Y2RhIrGa2 [Pmc21] was studied in DFT (r2SCAN), where its energy above hull equals 0.0 meV/atom, its cohesive energy equals 5.36 eV/atom, its states at Fermi level equals 0.66 per eV per atom, its unenhanced Sommerfeld coefficient equals 9.30 mJ/(mol K²), its density equals 8.93 g/cm³ and its formation energy with spin-orbit coupling equals -0.940 eV/atom.